Compound, Symmetry, Method, Result
Rb₂NaCeCl₆, Fm3̄m, hybrid DFT (HSE06), largest magnitude of the magnetisation integrated over one Ce-centred atomic sphere 0.98 Bohr magnetons
Cs₂IrBr₄Cl₂, I4/mmm, hybrid DFT (HSE06), largest magnitude of the magnetisation integrated over one Ir-centred atomic sphere 0.61 Bohr magnetons